DFT results

Within PBEsol, an Al_Ge center in tetragonal Li₂MgGeS₄ [No. 82] (1 in 5) is found to have a total spin moment per cell of 0.915 μ_B and a largest local spin magnetic moment μ_spin of 0.076 μ_B. A Pᵢ× center in tetragonal B₄P₂AsSb [No. 115] (32-atom cell) was studied in WC, where its total spin moment per cell equals 0.986 μ_B and its largest local spin magnetic moment μ_spin equals 0.199 μ_B.